compound  symmetry  case  theory  average electron effective mass [mₑ]
C11H12FIN4O3  P1  at 0.5 GPa  DFT-LDA  1.90